r2SCAN+rVV10 gives As4 Cd3 Cs2 Si1 in C222, No. 21 an energy above hull of 16 meV/atom, a cohesive energy of 2.68 eV/atom and a density of 5.45 g/cm³.

r2SCAN+rVV10 gives the (010) surface of Ag1 Ga1 Te3 Zn1 in Cm, No. 8 (terminated by Ag1 Ga1 Te3 Zn1 over Ag1 Ga1 Te3 Zn1) a surface energy of 0.4 J/m2.